First-principles data

| crystal | space group | case | theory | result |
|---|---|---|---|---|
| Hf2Sn3S2Se8 | P3m1 | +4.5% biaxial strain in the (0001) plane | rev-vdW-DF2 | calculated smallest direct gap 0.511 eV |
| RbKCd2As2 | P-3m1 | - | HISS | calculated smallest direct gap 0.697 eV; hole mass (harmonic mean over directions) 0.107 m_e |
| AlGa2PAs2 | I-4m2 | +3% uniaxial strain along [100] | HSE | calculated smallest direct gap 1.936 eV |
| GeO7Sr3Ti | I4mm | on the lattice of Sr3TiSnO7 | r²SCAN | calculated smallest direct gap 2.552 eV |
| Cl5Rb2Sc | P4/mmm | on the lattice of Cs2ScCl5 | N12-SX | calculated smallest direct gap 5.071 eV |
| tetragonal scheelite BiO4V | I41/a | - | GW (G₀W₀@PBEsol) | calculated smallest direct gap 3.598 eV |
| Al5N6Sc | P-4m2 | -1.6% biaxial strain in the (110) plane | MS1 | calculated smallest direct gap 3.142 eV |
| CdHfN2 | R-3m | - | HSE | calculated smallest direct gap 3.318 eV |
| CNNaO | R3m | at 2.5 GPa | GGA-PBEsol | calculated smallest direct gap 4.641 eV |
| I2OS | P21/m | - | evGW0@r²SCAN | calculated smallest direct gap 2.388 eV |
| ZrPt2S2Se4 | Cm | - | HSE06+D3(BJ) | calculated smallest direct gap 1.465 eV |
| BeSSe5Zn5 | Pm | at 1 GPa | B1WC | calculated smallest direct gap 2.654 eV |